{"compound": "mercuric molybdate (HgMoO₄)", "space_group": "C2/c", "method": "GGA-PBEsol", "cell volume [Å³]": 326.2, "number of formula units Z": 4}
{"compound": "WTaN₂", "space_group": "Pmm2", "method": "PET-MAD-S 1.6 (machine-learned potential)", "volume of the unit cell (Z = 1) [Å³]": 41.73}
{"compound": "Lu₃O", "space_group": "P6₃22", "method": "r²SCAN", "volume of the conventional unit cell (Z = 2) [Å³]": 167.7}
{"compound": "MoWHf₂Si₄", "space_group": "Pmm2", "method": "PET-MAD-S 1.6 (machine-learned potential)", "unit cell volume [Å³]": 130.2, "number of formula units Z": 1}
{"compound": "zinc germanium diarsenide (ZnGeAs₂)", "space_group": "Pmm2", "method": "GGA-PBEsol", "unit cell volume (4 atoms) [Å³]": 89.72, "volume per atom [Å³]": 22.43}
{"compound": "Hf2Ru", "space_group": "P-3m1", "method": "PET-MAD-S 1.6 (machine-learned potential)", "conventional cell volume [Å³]": 109.7, "number of atoms in the cell": 6}
{"compound": "GaIn₂PAs₂", "space_group": "Imm2", "method": "GGA-PBE", "volume of the conventional unit cell [Å³]": 318.3, "number of formula units Z": 2}
{"compound": "Dy₂La₂Ge₂O", "space_group": "I4/mmm", "method": "r²SCAN", "cell volume [Å³]": 347.5, "number of formula units Z": 2}
{"compound": "BiZn₂I", "space_group": "P4/mmm", "method": "PET-OMat-S (machine-learned potential)", "unit cell volume (4 atoms) [Å³]": 108.3, "volume per atom [Å³]": 27.07}
{"compound": "AlInN₂", "space_group": "P3m1", "method": "WC", "unit cell volume [Å³]": 51.64, "number of formula units Z": 1}
{"compound": "CdAg₂", "space_group": "Immm", "method": "optB88-vdW", "unit cell volume (6 atoms) [Å³]": 112.9, "volume per atom [Å³]": 18.82}
{"compound": "BeZnSi₂N₄", "space_group": "I4̄", "method": "r²SCAN", "cell volume V (16 atoms) [Å³]": 148.5, "volume per atom [Å³]": 9.280}
{"compound": "CuHfSiAs", "space_group": "P4/nmm", "method": "SOGGA", "unit cell volume [Å³]": 122.5, "number of formula units Z": 2}
{"compound": "Co₂WZr₃Si₃", "space_group": "Amm2", "method": "MACE-MPA-0 (machine-learned potential)", "cell volume [Å³]": 279.0, "number of atoms in the cell": 18}
{"compound": "CuPt-type Ga₂AsSb", "method": "GGA-PBE", "conventional cell volume (hexagonal axes) [Å³]": 325.8, "number of formula units Z": 3, "volume per atom [Å³]": 27.15}
{"compound": "BeCuF₄", "space_group": "P2₁/c", "method": "r²SCAN+rVV10", "unit cell volume [Å³]": 268.1, "number of atoms in the cell": 24, "volume per atom [Å³]": 11.17}
{"compound": "ReMoW₂S₈", "space_group": "Pmm2", "method": "PBE+D3(BJ)", "volume of the unit cell (Z = 1) [Å³]": 207.5}
{"compound": "MnNb₁₅C₁₆", "space_group": "Im3̄m", "method": "r²SCAN", "unit-cell volume (64 atoms) [Å³]": 714.9}
{"compound": "Ba3Sc2F12", "space_group": "P4/mbm", "method": "r²SCAN", "unit-cell volume [Å³]": 502.2, "number of atoms in the cell": 34}
{"compound": "Ta4GaC3", "space_group": "P63/mmc", "method": "r²SCAN", "cell volume [Å³]": 202.9, "number of atoms in the cell": 16}
{"compound": "SiGe₃N₄", "space_group": "Pm", "method": "PET-OMat-S (machine-learned potential)", "cell volume [Å³]": 114.8, "number of formula units Z": 1}
{"compound": "Ga₃Mn₂Ti", "space_group": "Cmmm", "method": "GGA-PBEsol", "volume of the unit cell (Z = 2) [Å³]": 164.2, "volume per atom [Å³]": 13.68}
{"compound": "MnNi", "space_group": "P4/mmm", "method": "GGA-PBEsol", "conventional cell volume (Z = 1) [Å³]": 21.94}
{"compound": "MoWTe₄", "space_group": "Amm2", "method": "r²SCAN+rVV10", "unit-cell volume [Å³]": 317.2, "number of formula units Z": 2}
{"compound": "lead thiosilicate (Pb₂SiS₄)", "space_group": "Ama2", "method": "GGA-PBEsol", "unit-cell volume [Å³]": 670.0, "number of atoms in the cell": 28, "volume per atom [Å³]": 23.93}
{"compound": "SnGeSb2Te5", "space_group": "Cm", "method": "r²SCAN", "unit cell volume (18 atoms) [Å³]": 593.4, "volume per atom [Å³]": 32.97}
{"compound": "Lu₃FrF₁₀", "space_group": "P3m1", "method": "r²SCAN", "unit cell volume [Å³]": 235.5, "number of formula units Z": 1}
{"compound": "inverse perovskite Ba₃SiO", "method": "HSE", "cell volume V (Z = 4) [Å³]": 616.0}
{"compound": "GaCd₂AgTe₄", "space_group": "Pm", "method": "DFT-LDA", "conventional cell volume (8 atoms) [Å³]": 249.0, "volume per atom [Å³]": 31.13}
{"compound": "VNb₂CN₂", "space_group": "Cm", "method": "r²SCAN", "cell volume [Å³]": 124.0, "number of formula units Z": 2}
{"compound": "Ti₅CN₄", "space_group": "P6̄m2", "method": "r²SCAN", "volume of the conventional unit cell (10 atoms) [Å³]": 99.61, "volume per atom [Å³]": 9.961}
{"compound": "B20 RuGe", "space_group": "P213", "method": "PET-OMat-S (machine-learned potential)", "unit cell volume [Å³]": 117.0, "number of atoms in the cell": 8}